We ran r²SCAN on HfTaZn4 (F-43m, #216) and found that its mean Bader charge (Hf) is 1.30 e, its mean Bader charge (Ta) is 0.38 e and its mean Bader charge (Zn) is -0.42 e.